First-principles data

PBEsol+D3 run on ZnCl2 [Pnnm] finished: conventional cell volume = 117.4 Å³, number of atoms in the cell = 6